crystal, space group, theory, result
RbHg2RuBr8, P-1, r²SCAN+rVV10, size of the Ru NMR quadrupolar coupling CQ 193 MHz; frequency of the uppermost Ru NQR line 57.4 MHz
NbNiRhZn, I-4m2, DFT-r2SCAN, size of the Zn NMR quadrupolar coupling CQ 2.57 MHz; frequency of the uppermost Zn NQR line 0.771 MHz
NaNiMnTe3, P21/m, DFT-r2SCAN, size of the Ni NMR quadrupolar coupling CQ 7.47 MHz; frequency of the uppermost Ni NQR line 3.76 MHz; principal EFG component Vzz at the Mn site 1.18 ×10²¹ V/m²; manganese electric field gradient (EFG) asymmetry parameter 0.16; size of the Mn NMR quadrupolar coupling CQ 9.41 MHz; frequency of the uppermost Mn NQR line 2.81 MHz
SrCu2SiSe4, I222, DFT-r2SCAN, size of the Cu NMR quadrupolar coupling CQ 40.3 MHz; frequency of the uppermost Cu NQR line 20.3 MHz; principal EFG component Vzz at the Si site 0.28 ×10²¹ V/m²; silicon electric field gradient (EFG) asymmetry parameter 0.17; principal EFG component Vzz at the Se site 23.5 ×10²¹ V/m²; selenium electric field gradient (EFG) asymmetry parameter 0.56
Cs2ZnSiS4, Fddd, r²SCAN+rVV10, size of the S NMR quadrupolar coupling CQ 15.3 MHz; frequency of the uppermost S NQR line 8.51 MHz
Nb6Ru2Al, C2/m, DFT-r2SCAN, size of the Al NMR quadrupolar coupling CQ 4.34 MHz; frequency of the uppermost Al NQR line 1.24 MHz
LiBH3, C2/m, DFT-r2SCAN, size of the B NMR quadrupolar coupling CQ 0.836 MHz; frequency of the uppermost B NQR line 0.418 MHz
Sc4SnCSb, Cmcm, DFT-r2SCAN, size of the Sb NMR quadrupolar coupling CQ 76.8 MHz; frequency of the uppermost Sb NQR line 23.0 MHz